Simulation summary

formula & symmetry & case & method & result \\
\hline
rhombohedral Sr₃Pt₇B₂ & R3̄m, #166 & - & r²SCAN & reflectivity (450 nm) 49 %; reflectivity (550 nm) 55 %; reflectivity (633 nm) 61 %; reflectivity (650 nm) 62 % \\
NiGa contact to AlGaAs₂(110) & - & - & r²SCAN & specific interfacial energy 1.02 J m-2 \\
tetragonal La₂Pt₃CuAs₄ & P4̄m2, #115 & - & r²SCAN & volume 19.6 Å3/atom \\
orthorhombic LaRhGa & Pnma, #62 & - & r²SCAN & volume 20.8 Å3/atom \\
BaCu2Te2Se6 & P-1 & - & r2SCAN+rVV10 & Bader partial charge averaged over Ba sites 1.48 e; Bader partial charge averaged over Cu sites 0.53 e; Bader partial charge averaged over Te sites 0.36 e; Bader partial charge averaged over Se sites -0.54 e \\
A15 Ta3Au & Pm-3n & +0.5% uniaxial strain along [001] & GGA-PBEsol & DOS near E_F (about ±0.2 eV) 1.471 states/eV per atom; strain energy per atom 0.456 meV atom⁻¹; stress along the uniaxial loading direction (positive for tension) 1.752 GPa \\
tetragonal Ti₄RhPd & P4/mmm, #123 & (001)-plane biaxial strain: -1% & HSE & lowest zone-centre optic mode frequency (negative when imaginary) 96.70 cm⁻¹ \\
Ba3In2O6 & I4/mmm & - & r²SCAN & electron Fröhlich parameter α_e 2.11; E_b (electron polaron) 97 meV; polaron mass for electrons 0.57 m₀; mean energy of the longitudinal polar phonons 45 meV \\